First-principles data

[r2SCAN+rVV10] orthorhombic GeLiSbTe3 (space group Imm2): total magnetic moment = 0.00 μB/formula unit
[r2SCAN] monoclinic Hf2MnSi2 (space group C2/m): total spin moment per formula unit = 0.00 μB
[r2SCAN] Mo3Ru (space group Pm-3n): total spin moment = 0.00 μB/formula unit
[r2SCAN] NiH2 (space group Fm-3m): net magnetic moment per f.u. = 0.00 μB